First-principles data

| Formula | Symmetry | Functional | Conventional cell volume (6 atoms) [Å³] | Volume per atom [Å³] |
|---|---|---|---|---|
| hexagonal TiPdGe | #194 | PET-OMAD-S (machine-learned potential) | 89.28 | 14.88 |